Calculated properties

Within r2SCAN, β-oxovanadium(V) phosphate (Pnma, no. 62) is found to have an elastic shear modulus of 37.6 GPa and a Young's modulus (Y) of 90.5 GPa.
VOs3 (Pm-3m) was studied in PBE, where its elastic shear modulus equals 179 GPa and its Young's modulus (Y) equals 456 GPa.
MgAlB<sub>2</sub> (R3m, no. 160) was studied in r2SCAN, where its elastic shear modulus equals 84 GPa and its Young's modulus (Y) equals 205 GPa.
EuAuP (P6<sub>3</sub>/mmc, no. 194) was studied in r2SCAN, where its elastic shear modulus equals 42 GPa and its Young's modulus (Y) equals 107 GPa.
ThCr2Si2-type PrCo2Si2 was studied in PBE, where its elastic shear modulus equals 85 GPa and its Young's modulus (Y) equals 209 GPa.
Y<sub>2</sub>Ir<sub>5</sub>B<sub>4</sub> (Fmmm, no. 69) was studied in r2SCAN, where its elastic shear modulus equals 121 GPa and its Young's modulus (Y) equals 309 GPa.
Pr<sub>3</sub>Sm<sub>2</sub>Au<sub>4</sub> (P6<sub>3</sub>/mcm, no. 193) was studied in r2SCAN, where its elastic shear modulus equals 11 GPa and its Young's modulus (Y) equals 31 GPa.
Within r²SCAN+rVV10, marcasite-type ruthenium ditelluride (Pnnm, no. 58) is found to have an elastic shear modulus of 77 GPa and a Young's modulus (Y) of 191 GPa.
BiPaO<sub>4</sub> (I4<sub>1</sub>/amd, no. 141) was studied in r²SCAN+rVV10, where its elastic shear modulus equals 68 GPa and its Young's modulus (Y) equals 182 GPa.
AlAsO4 (I41md) was studied in r2SCAN, where its elastic shear modulus equals 152.4 GPa and its Young's modulus (Y) equals 375 GPa.
Within r²SCAN+rVV10, platinum(II) fluoride (Immm, no. 71) is found to have an elastic shear modulus of 34 GPa and a Young's modulus (Y) of 90 GPa.
SrB2O4 (C2/c) was studied in r2SCAN, where its elastic shear modulus equals 37 GPa and its Young's modulus (Y) equals 96 GPa.
Within r2SCAN, LiRhTe<sub>4</sub> (P2<sub>1</sub>/c, no. 14) is found to have an elastic shear modulus of 35.1 GPa and a Young's modulus (Y) of 86 GPa.
Within r2SCAN, Sc<sub>2</sub>OsB<sub>2</sub> (P4/mbm, no. 127) is found to have an elastic shear modulus of 116 GPa and a Young's modulus (Y) of 288 GPa.
Within r²SCAN+rVV10, Tl<sub>3</sub>AsS<sub>3</sub> (R3m, no. 160) is found to have an elastic shear modulus of 10 GPa and a Young's modulus (Y) of 26 GPa.
W<sub>2</sub>Ni<sub>2</sub>BeB (Pmn2<sub>1</sub>, no. 31) was studied in r2SCAN, where its elastic shear modulus equals 175.6 GPa and its Young's modulus (Y) equals 439 GPa.
Within r2SCAN, SmMnCoSiC (Amm2) is found to have an elastic shear modulus of 90 GPa and a Young's modulus (Y) of 223 GPa.
Within r2SCAN, YPtIn<sub>4</sub> (Cmcm, no. 63) is found to have an elastic shear modulus of 31.9 GPa and a Young's modulus (Y) of 85 GPa.
FeAlO(PO<sub>4</sub>) (C2/m, no. 12) was studied in r2SCAN, where its elastic shear modulus equals 51 GPa and its Young's modulus (Y) equals 129 GPa.
Within r2SCAN, SrMnF<sub>6</sub> (R-3m, no. 166) is found to have an elastic shear modulus of 28 GPa and a Young's modulus (Y) of 75 GPa.
Within r2SCAN, PaRe (Cmcm, no. 63) is found to have an elastic shear modulus of 38 GPa and a Young's modulus (Y) of 105 GPa.
FeNiB (P4/mbm) was studied in r2SCAN, where its elastic shear modulus equals 100 GPa and its Young's modulus (Y) equals 264 GPa.
Li4PdHg2Cd (R3m) was studied in r2SCAN, where its elastic shear modulus equals 10 GPa and its Young's modulus (Y) equals 29 GPa.
LiBeAs (P4/nmm, no. 129) was studied in r2SCAN, where its elastic shear modulus equals 37.6 GPa and its Young's modulus (Y) equals 92 GPa.
Within r2SCAN, TaVMn<sub>2</sub> (Fm-3m, no. 225) is found to have an elastic shear modulus of 121.2 GPa and a Young's modulus (Y) of 313 GPa.
Within r2SCAN, RaSi<sub>7</sub>P<sub>10</sub> (P1, no. 1) (non-spin-polarized) is found to have an elastic shear modulus of 42.2 GPa and a Young's modulus (Y) of 103 GPa.
ErNb<sub>3</sub>C<sub>4</sub> (P2/c, no. 13) was studied in r2SCAN, where its elastic shear modulus equals 186 GPa and its Young's modulus (Y) equals 451 GPa.
Ni<sub>3</sub>CuN (Pm-3m, no. 221) was studied in r2SCAN, where its elastic shear modulus equals 81 GPa and its Young's modulus (Y) equals 215 GPa.
Gd<sub>3</sub>In (Pm-3m, no. 221) was studied in r2SCAN, where its elastic shear modulus equals 32 GPa and its Young's modulus (Y) equals 79 GPa.
SrIr<sub>2</sub>In<sub>2</sub> (I4/mmm, no. 139) was studied in r2SCAN, where its elastic shear modulus equals 34 GPa and its Young's modulus (Y) equals 91 GPa.
magnesium monosulfide (R3m, no. 160) was studied in r2SCAN, where its elastic shear modulus equals 26.3 GPa and its Young's modulus (Y) equals 70 GPa.
HgAuI<sub>3</sub> (Cc, no. 9) was studied in r²SCAN+rVV10, where its elastic shear modulus equals 5 GPa and its Young's modulus (Y) equals 14 GPa.